DFT results

Calculations on ZnAu2CuMg2Sc2 (P-4m2, #115) with r2SCAN meta-GGA yield a scandium electric field gradient (V_zz) of -0.13 ×10²¹ V/m², an EFG asymmetry parameter η at the Sc site of 0.30, a magnitude of the Sc quadrupole coupling constant of 0.684 MHz, a highest NQR transition frequency for Sc of 0.145 MHz, a magnesium electric field gradient (V_zz) of -0.09 ×10²¹ V/m² and an EFG asymmetry parameter η at the Mg site of 0.79.

With r²SCAN+rVV10, we obtain for TeSe (Fddd, #70) a tellurium electric field gradient (V_zz) of -97.0 ×10²¹ V/m², an EFG asymmetry parameter η at the Te site of 0.33, a selenium electric field gradient (V_zz) of -51.9 ×10²¹ V/m² and an EFG asymmetry parameter η at the Se site of 0.45.

With r2SCAN meta-GGA, we obtain for Al5Rh2Y (Immm, #71) an yttrium electric field gradient (V_zz) of 10.2 ×10²¹ V/m², an EFG asymmetry parameter η at the Y site of 0.15, a rhodium electric field gradient (V_zz) of -3.80 ×10²¹ V/m² and an EFG asymmetry parameter η at the Rh site of 0.04.

Calculations on AlZnIrCa (Cmc21, #36) with r2SCAN meta-GGA yield a calcium electric field gradient (V_zz) of -4.02 ×10²¹ V/m², an EFG asymmetry parameter η at the Ca site of 0.87, a magnitude of the Ca quadrupole coupling constant of 3.96 MHz, a highest NQR transition frequency for Ca of 0.779 MHz, a zinc electric field gradient (V_zz) of 5.83 ×10²¹ V/m² and an EFG asymmetry parameter η at the Zn site of 0.55.

With r²SCAN+rVV10, we obtain for InScSr2Te5 (Cmc21, #36) a scandium electric field gradient (V_zz) of 0.60 ×10²¹ V/m², an EFG asymmetry parameter η at the Sc site of 0.48, a magnitude of the Sc quadrupole coupling constant of 3.20 MHz, a highest NQR transition frequency for Sc of 0.668 MHz, an indium electric field gradient (V_zz) of 9.50 ×10²¹ V/m² and an EFG asymmetry parameter η at the In site of 0.84.

With r2SCAN meta-GGA, we obtain for Ru2HfBa3O9 (P63/mmc, #194) a hafnium electric field gradient (V_zz) of 2.98 ×10²¹ V/m², an EFG asymmetry parameter η at the Hf site of 0.01, a magnitude of the Hf quadrupole coupling constant of 243 MHz, a highest NQR transition frequency for Hf of 52.0 MHz, a ruthenium electric field gradient (V_zz) of 10.0 ×10²¹ V/m² and an EFG asymmetry parameter η at the Ru site of 0.03.

With r2SCAN meta-GGA, we obtain for Pd12TaZr3 (P4/mmm, #123) a tantalum electric field gradient (V_zz) of 5.82 ×10²¹ V/m², an EFG asymmetry parameter η at the Ta site of 0.00, a magnitude of the Ta quadrupole coupling constant of 446 MHz and a highest NQR transition frequency for Ta of 95.7 MHz.

With r2SCAN meta-GGA, we obtain for CrAgO4 (P21/c, #14) a silver electric field gradient (V_zz) of 3.72 ×10²¹ V/m², an EFG asymmetry parameter η at the Ag site of 0.49, a chromium electric field gradient (V_zz) of 6.48 ×10²¹ V/m², an EFG asymmetry parameter η at the Cr site of 0.21, a magnitude of the Cr quadrupole coupling constant of 23.5 MHz and a highest NQR transition frequency for Cr of 11.8 MHz.

Calculations on Ba4PbSe5 (I4) with r²SCAN+rVV10 yield a barium electric field gradient (V_zz) of -1.68 ×10²¹ V/m², an EFG asymmetry parameter η at the Ba site of 0.76, a magnitude of the Ba quadrupole coupling constant of 9.61 MHz, a highest NQR transition frequency for Ba of 5.25 MHz, a lead electric field gradient (V_zz) of -13.7 ×10²¹ V/m² and an EFG asymmetry parameter η at the Pb site of 0.00.

With r2SCAN meta-GGA, we obtain for HgAg2SF2 (Cmcm, #63) a fluorine electric field gradient (V_zz) of 6.45 ×10²¹ V/m² and an EFG asymmetry parameter η at the F site of 0.31.

Calculations on Hf3CuO (Cmcm) with r2SCAN meta-GGA yield a copper electric field gradient (V_zz) of 5.22 ×10²¹ V/m², an EFG asymmetry parameter η at the Cu site of 0.63, a magnitude of the Cu quadrupole coupling constant of 27.8 MHz, a highest NQR transition frequency for Cu of 14.8 MHz, an oxygen electric field gradient (V_zz) of 1.01 ×10²¹ V/m² and an EFG asymmetry parameter η at the O site of 0.70.

Calculations on MnLaS3 (Pnma, #62) with r2SCAN meta-GGA yield a lanthanum electric field gradient (V_zz) of -3.50 ×10²¹ V/m², an EFG asymmetry parameter η at the La site of 0.22, a magnitude of the La quadrupole coupling constant of 17.4 MHz, a highest NQR transition frequency for La of 3.72 MHz, a manganese electric field gradient (V_zz) of 0.69 ×10²¹ V/m² and an EFG asymmetry parameter η at the Mn site of 0.75.

With r2SCAN meta-GGA, we obtain for SrGeV2O8 (C2/c, #15) a strontium electric field gradient (V_zz) of -5.80 ×10²¹ V/m², an EFG asymmetry parameter η at the Sr site of 0.30, a magnitude of the Sr quadrupole coupling constant of 42.8 MHz, a highest NQR transition frequency for Sr of 7.08 MHz, a germanium electric field gradient (V_zz) of 2.50 ×10²¹ V/m² and an EFG asymmetry parameter η at the Ge site of 0.28.

With r2SCAN meta-GGA, we obtain for ZrTi2NbN4 (P2/m) a zirconium electric field gradient (V_zz) of -1.99 ×10²¹ V/m², an EFG asymmetry parameter η at the Zr site of 0.28, a magnitude of the Zr quadrupole coupling constant of 8.45 MHz, a highest NQR transition frequency for Zr of 2.50 MHz, a niobium electric field gradient (V_zz) of 1.08 ×10²¹ V/m² and an EFG asymmetry parameter η at the Nb site of 0.77.

With r²SCAN+rVV10, we obtain for Cd4KAsP2 (R-3m, #166) a potassium electric field gradient (V_zz) of -0.88 ×10²¹ V/m², an EFG asymmetry parameter η at the K site of 0.00, a magnitude of the K quadrupole coupling constant of 1.28 MHz, a highest NQR transition frequency for K of 0.638 MHz, an arsenic electric field gradient (V_zz) of -3.77 ×10²¹ V/m² and an EFG asymmetry parameter η at the As site of 0.00.

Calculations on Li5NaF6 (C2/m, #12) with r2SCAN meta-GGA yield a sodium electric field gradient (V_zz) of 0.21 ×10²¹ V/m², an EFG asymmetry parameter η at the Na site of 0.97, a magnitude of the Na quadrupole coupling constant of 0.517 MHz and a highest NQR transition frequency for Na of 0.296 MHz.

With r2SCAN meta-GGA, we obtain for NiAgSe3 (C2/m, #12) a silver electric field gradient (V_zz) of 6.32 ×10²¹ V/m², an EFG asymmetry parameter η at the Ag site of 0.19, a nickel electric field gradient (V_zz) of 1.99 ×10²¹ V/m², an EFG asymmetry parameter η at the Ni site of 0.14, a magnitude of the Ni quadrupole coupling constant of 7.80 MHz and a highest NQR transition frequency for Ni of 3.91 MHz.

Calculations on EuFr2Cl4 (I4/mmm, #139) with r²SCAN+rVV10 yield a francium electric field gradient (V_zz) of -6.81 ×10²¹ V/m², an EFG asymmetry parameter η at the Fr site of 0.00, a europium electric field gradient (V_zz) of -1.51 ×10²¹ V/m², an EFG asymmetry parameter η at the Eu site of 0.00, a magnitude of the Eu quadrupole coupling constant of 33.0 MHz and a highest NQR transition frequency for Eu of 9.90 MHz.

Calculations on FeNiTe3 (P-6c2, #188) with r2SCAN meta-GGA yield a tellurium electric field gradient (V_zz) of -20.7 ×10²¹ V/m² and an EFG asymmetry parameter η at the Te site of 0.28.

With r2SCAN meta-GGA, we obtain for CdTlLiO3 (P21/m, #11) a cadmium electric field gradient (V_zz) of -2.87 ×10²¹ V/m² and an EFG asymmetry parameter η at the Cd site of 0.69.

Calculations on RhBa2P (R3m, #160) with r²SCAN+rVV10 yield a rhodium electric field gradient (V_zz) of 10.7 ×10²¹ V/m², an EFG asymmetry parameter η at the Rh site of 0.00, a phosphorus electric field gradient (V_zz) of -3.85 ×10²¹ V/m² and an EFG asymmetry parameter η at the P site of 0.00.

Calculations on Rh5TiHf4 (P4/mmm, #123) with r2SCAN meta-GGA yield a titanium electric field gradient (V_zz) of 0.25 ×10²¹ V/m², an EFG asymmetry parameter η at the Ti site of 0.00, a magnitude of the Ti quadrupole coupling constant of 1.49 MHz and a highest NQR transition frequency for Ti of 0.320 MHz.

Calculations on BiCoMg14 (P-6m2, #187) with r2SCAN meta-GGA yield a cobalt electric field gradient (V_zz) of -2.78 ×10²¹ V/m², an EFG asymmetry parameter η at the Co site of 0.11, a magnitude of the Co quadrupole coupling constant of 28.2 MHz, a highest NQR transition frequency for Co of 6.04 MHz, a bismuth electric field gradient (V_zz) of 15.2 ×10²¹ V/m² and an EFG asymmetry parameter η at the Bi site of 0.00.

Calculations on C14H12BrClN2O4 (P21, #4) with r²SCAN+rVV10 yield a bromine electric field gradient (V_zz) of 74.3 ×10²¹ V/m², an EFG asymmetry parameter η at the Br site of 0.06, a magnitude of the Br quadrupole coupling constant of 555 MHz, a highest NQR transition frequency for Br of 277 MHz, a chlorine electric field gradient (V_zz) of 36.6 ×10²¹ V/m² and an EFG asymmetry parameter η at the Cl site of 0.02.

Calculations on HgAg2SiTe4 (I-42m, #121) with r²SCAN+rVV10 yield a silver electric field gradient (V_zz) of -2.52 ×10²¹ V/m², an EFG asymmetry parameter η at the Ag site of 0.00, an EFG asymmetry parameter η at the Si site of 0.00, a tellurium electric field gradient (V_zz) of 39.7 ×10²¹ V/m² and an EFG asymmetry parameter η at the Te site of 0.74.

Calculations on Pd9Mn2Nb (P4/mmm, #123) with r2SCAN meta-GGA yield a niobium electric field gradient (V_zz) of -0.55 ×10²¹ V/m², an EFG asymmetry parameter η at the Nb site of 0.00, a magnitude of the Nb quadrupole coupling constant of 4.24 MHz, a highest NQR transition frequency for Nb of 0.707 MHz, a manganese electric field gradient (V_zz) of 0.51 ×10²¹ V/m² and an EFG asymmetry parameter η at the Mn site of 0.00.

Calculations on Zr3TaV8 (R3m) with r2SCAN meta-GGA yield a tantalum electric field gradient (V_zz) of -0.87 ×10²¹ V/m², an EFG asymmetry parameter η at the Ta site of 0.00, a magnitude of the Ta quadrupole coupling constant of 66.5 MHz and a highest NQR transition frequency for Ta of 14.2 MHz.

With r2SCAN meta-GGA, we obtain for MnNbP (Pnma, #62) a niobium electric field gradient (V_zz) of -2.61 ×10²¹ V/m², an EFG asymmetry parameter η at the Nb site of 0.08, a magnitude of the Nb quadrupole coupling constant of 20.2 MHz, a highest NQR transition frequency for Nb of 3.37 MHz, a manganese electric field gradient (V_zz) of 2.04 ×10²¹ V/m² and an EFG asymmetry parameter η at the Mn site of 0.31.

With r2SCAN meta-GGA, we obtain for Ag4Mg2Ca3 (C2/m, #12) a magnesium electric field gradient (V_zz) of 2.05 ×10²¹ V/m², an EFG asymmetry parameter η at the Mg site of 0.02, a magnitude of the Mg quadrupole coupling constant of 9.88 MHz and a highest NQR transition frequency for Mg of 2.96 MHz.

With r2SCAN meta-GGA, we obtain for AuAg14Te (Amm2, #38) a tellurium electric field gradient (V_zz) of 13.6 ×10²¹ V/m² and an EFG asymmetry parameter η at the Te site of 0.35.

With r²SCAN+U, we obtain for Ga4FeMgO8 (Cm, #8) a magnesium electric field gradient (V_zz) of 0.155 ×10²¹ V/m², an EFG asymmetry parameter η at the Mg site of 0.31, a magnitude of the Mg quadrupole coupling constant of 0.744 MHz, a highest NQR transition frequency for Mg of 0.219 MHz, an iron electric field gradient (V_zz) of 20.3 ×10²¹ V/m² and an EFG asymmetry parameter η at the Fe site of 0.43.

With r2SCAN meta-GGA, we obtain for La2Co3Si (R-3m) a lanthanum electric field gradient (V_zz) of 13.8 ×10²¹ V/m², an EFG asymmetry parameter η at the La site of 0.05, a magnitude of the La quadrupole coupling constant of 68.6 MHz, a highest NQR transition frequency for La of 14.7 MHz, a cobalt electric field gradient (V_zz) of 3.91 ×10²¹ V/m² and an EFG asymmetry parameter η at the Co site of 0.54.